Simulation summary

formula	symmetry	system	functional	remark	result
PdPtCu4	Cmcm	-	r2SCAN	-	ħω_p (intraband, unscreened) 5.45 eV; lowest principal unscreened plasma frequency 5.19 eV; localized surface plasmon resonance quality factor −ε_1/ε_2 at 633 nm 0.48; solar-weighted absorptance of an optically thick sample 33 %; visible light transmittance of a 10 nm film 25 %; width of the energy range where the principal components of Re ε differ in sign 0.00 eV
TiPd2Pt	P4/mmm	-	r2SCAN	-	Ti 3d orbital occupancy per atom 2.7; occupied Ti 3d band centre relative to E_F -3.25 eV; Pd 4d orbital occupancy per atom 9.2; occupied Pd 4d band centre relative to E_F -3.81 eV; Pt 5d orbital occupancy per atom 9.0; occupied Pt 5d band centre relative to E_F -4.05 eV
Ti4ZnBi2	I4/mcm	(110) face	r2SCAN	-	WF 4.67 eV
MgZn5Te6	P-31m	-	r²SCAN+SOC	-	formation enthalpy -0.32 eV/atom
HfRh6Sb	P4/mmm	-	r2SCAN	-	elastic modulus c11 404 GPa; elastic modulus c12 112 GPa; elastic modulus c13 179 GPa; elastic modulus c33 343 GPa; elastic modulus c44 144 GPa; elastic modulus c66 67.2 GPa
Pd2PtBi2	R-3m	-	r2SCAN	-	mean Bader charge on palladium atoms -0.30 e; mean Bader charge on platinum atoms -0.70 e; mean Bader charge on bismuth atoms 0.65 e
ZrPt6Si4	P-6m2	-	BEEF-vdW	doubtful: the average over energy may be far from the value at the Fermi level itself, and can even change the other way	electronic density of states near the Fermi level (within about 0.4 eV) 0.369 states/eV per atom
RbCr3Se3	P63/m	-	r2SCAN	-	mean Bader charge on rubidium atoms 0.83 e; mean Bader charge on chromium atoms 0.82 e; mean Bader charge on selenium atoms -1.09 e
PbHgBr2	R-3m	-	r²SCAN+rVV10	-	mean Bader charge on lead atoms 1.17 e; mean Bader charge on mercury atoms 0.01 e; mean Bader charge on bromine atoms -0.59 e
BaSrAuP	F-43m	-	TM	-	formation enthalpy -0.84 eV/atom
3C-SiC(110) contacted by ErGa2	-	-	r2SCAN	-	specific interface energy γ_i 2.04 J/m^2
ordered In0.5Al0.5P0.5Sb0.5	R3m	-	PBEsol	-	lowest optical phonon frequency at Γ (imaginary shown as negative) 32.59 cm^-1
Ta2Te3	C2/m	neutral Te monovacancy (VTe), Wyckoff 4i, x = 0.4, y = 0, z = 0.03, tellurium-rich growth	r²SCAN+rVV10	-	unrelaxed E_form 3.32 eV; change in net magnetisation 0.0 μ_B
TiZn3Ga3	R-3m	-	r2SCAN	-	magnitude of e²qQ/h at the Zn site 23.1 MHz; highest zero-field quadrupole resonance frequency of the Zn nuclei 6.64 MHz; principal EFG component V_zz at the Ga site -11.0 ×10²¹ V/m²; EFG asymmetry (Ga) 0.28; magnitude of e²qQ/h at the Ga site 45.5 MHz; highest zero-field quadrupole resonance frequency of the Ga nuclei 23.1 MHz
Mg3Zr	P4/mmm	neutral Zr monovacancy (VZr), 48-atom supercell, Zr-rich conditions	HSE06	doubtful: it includes the strain energy of another functional's geometry	formation energy E_f 1.96 eV
Zr6Ni20P13	P-6	-	r2SCAN	-	Zr 4d orbital occupancy per atom 3.3; occupied Zr 4d band centre relative to E_F -3.14 eV; Ni 3d orbital occupancy per atom 8.8; occupied Ni 3d band centre relative to E_F -2.64 eV; P 3p orbital occupancy per atom 3.8; occupied P 3p band centre relative to E_F -5.55 eV
YPt2 on ZnTe(110)	-	-	r2SCAN	-	specific interface energy γ_i 0.32 J/m^2
Ca7RuN6	Pbcn	-	r²SCAN shifted to the HSE06 gap	-	n (E ∥ a, λ = 589 nm) 1.56; n_b(589 nm) 1.84; refractive index along the c axis at 589 nm 1.88
BeZnS2	Pmc21	-	r²SCAN+SOC	-	hole effective mass (harmonic mean over directions) 0.599 m_e
ZnBeO2	Pna21	-	HSE06 with spin-orbit coupling where it matters, over all directions	-	electron band mass 0.41 m_e
Ca6Mg5Al	Immm	-	r2SCAN	-	width of the energy range where the principal components of Re ε differ in sign 0.00 eV; ⟨ε_2^inter⟩ (800–2500 nm) 13
MnAl2I8	C2/m	-	r²SCAN+U+rVV10	-	largest spin magnetic moment in an atom-centered sphere 4.62 μ_B
SrBiSe2F	-	Bi-site Si (SiBi) in a sheet, 1/4 substitution	HSE06	-	theoretical gap between the highest occupied and lowest unoccupied levels 0.000 eV
Zr2TaRu	Imm2	-	r2SCAN	-	mean Bader charge on zirconium atoms 1.06 e; mean Bader charge on tantalum atoms -0.33 e; mean Bader charge on ruthenium atoms -1.79 e
KTlS4	P1	-	r²SCAN+rVV10	-	formation enthalpy -0.48 eV/atom
Ca2Cu(PO4)2	C2/m	-	r2SCAN	-	formation enthalpy -2.65 eV/atom
TiSn2O4	C2/m	-	r²SCAN+rVV10	-	net magnetic moment μ 0.00 μB per atom
In2MoO6	P321	-	r²SCANh, of the electrons alone, at long wavelengths	-	optical anisotropy Δn 0.072; refraction index 2.275
Cs2CdGeCl6	Fm-3m	-	r²SCAN+rVV10	-	Cs 5p orbital occupancy per atom 6.0; centroid of the occupied Cs 5p PDOS (E_VBM = 0) -7.24 eV; Cd 4d orbital occupancy per atom 10; centroid of the occupied Cd 4d PDOS (E_VBM = 0) -7.94 eV; Ge 4s orbital occupancy per atom 1.9; centroid of the occupied Ge 4s PDOS (E_VBM = 0) -5.94 eV
CdSb2	P21/c	-	r²SCAN+rVV10	-	volume per atom 35.2 Å³/atom
ScIn2VO6	R3	at 600 K	r²SCAN+U	-	a-axis κ_ph within one 100 nm crystallite 2.7 W/m·K; κ_L along b in a single 100 nm grain 2.7 W/m·K; single-grain lattice thermal conductivity κ_l (c axis, 100 nm grain) 2.6 W/m·K
Ba2Au6Si3	P-62m	-	r2SCAN	-	principal EFG component V_zz at the Ba site -0.54 ×10²¹ V/m²; EFG asymmetry (Ba) 0.00; magnitude of e²qQ/h at the Ba site 3.06 MHz; highest zero-field quadrupole resonance frequency of the Ba nuclei 1.53 MHz; principal EFG component V_zz at the Si site 1.12 ×10²¹ V/m²